DFT results

Ca3GaAs3 (No. 62)
functional: r2SCAN
heat capacity Cv at 50 K: 51.8 J/(mol K)
heat capacity Cv at 100 K: 116.2 J/(mol K)
heat capacity Cv at 200 K: 156.1 J/(mol K)
heat capacity Cv at 298 K: 165.9 J/(mol K)
heat capacity Cv at 600 K: 172.2 J/(mol K)
heat capacity Cv at 1000 K: 173.6 J/(mol K)

Ba3Au4 (No. 148)
functional: r2SCAN
ΔE_hull: 24 meV per atom
cohesive energy per atom: 3.61 eV atom⁻¹
Fermi-level density of states: 0.62 per eV per atom
γ_band: 10.22 mJ/(mol K²)
calculated density: 9.27 g/cm3
DFT+SOC formation energy: -0.750 eV atom⁻¹

SrAu2 (No. 191)
functional: r2SCAN
ΔE_hull: 0.0 meV per atom
cohesive energy per atom: 3.67 eV atom⁻¹
Fermi-level density of states: 0.29 per eV per atom
γ_band: 2.04 mJ/(mol K²)
calculated density: 10.47 g/cm3
DFT+SOC formation energy: -0.779 eV atom⁻¹

Rh3Zn2Al (No. 65), (010) slab, 6.3 Å film
functional: PBEsol+DMFT
Sommerfeld coefficient γ: 9.012 mJ/(mol K²)

Ta2PdSi2 (No. 71)
functional: PBEsol+DMFT
Sommerfeld coefficient γ: 3.265 mJ/(mol K²)

CrRh3Zn2 (No. 65)
functional: r2SCAN
ΔE_hull: 0.0 meV per atom
cohesive energy per atom: 4.17 eV atom⁻¹
Fermi-level density of states: 0.32 per eV per atom
γ_band: 4.56 mJ/(mol K²)
calculated density: 10.2 g/cm3

NbCuGa (No. 38)
functional: r2SCAN
ΔE_hull: 51 meV per atom
cohesive energy per atom: 4.66 eV atom⁻¹
Fermi-level density of states: 0.36 per eV per atom
γ_band: 2.55 mJ/(mol K²)
calculated density: 8.72 g/cm3

Ti4CrCo3 (No. 123)
functional: r2SCAN
ΔE_hull: 18 meV per atom
cohesive energy per atom: 4.84 eV atom⁻¹
Fermi-level density of states: 0.55 per eV per atom
γ_band: 10.32 mJ/(mol K²)
calculated density: 6.43 g/cm3

TiTa6W2 (No. 12)
functional: r2SCAN
ΔE_hull: 30 meV per atom
cohesive energy per atom: 7.62 eV atom⁻¹
Fermi-level density of states: 0.98 per eV per atom
γ_band: 20.88 mJ/(mol K²)
calculated density: 15.91 g/cm3
DFT+SOC formation energy: -0.024 eV atom⁻¹

AgCu2AsS4 (No. 121)
functional: r2SCAN, harmonic
upper edge divided by lower edge of the lowest-frequency gap in the r2SCAN phonon spectrum (set to 1 without a gap): 1.08
zero-point energy (r2SCAN): 34.6 meV per atom
r2SCAN vibrational entropy at 298 K: 272.0 J/(mol K)

SnAs (P63/mmc)
functional: PET-OMAD-S (machine-learned potential)
298.15 K entropy: 87.04 J/(mol K)

Y5Al (No. 65)
functional: r2SCAN
ΔE_hull: 92 meV per atom
cohesive energy per atom: 4.11 eV atom⁻¹
Fermi-level density of states: 1.06 per eV per atom
γ_band: 14.94 mJ/(mol K²)
calculated density: 4.42 g/cm3